Simulation summary

r2SCAN predicts that a neutral rhodium vacancy in YRh₃B₂ (P6/mmm, No. 191) (at the Rh-rich extreme) has a ΔEf of 3.01 eV.